DFT results

According to rev-vdW-DF2, VRe3Te8 (#166) has a volume of the conventional unit cell (hexagonal axes) of 869.9 Å³ and a number of formula units Z of 3. According to DFT (LDA), CsPbSnI5 (#69) has a volume of the conventional unit cell (Z = 8) of 2369 Å³.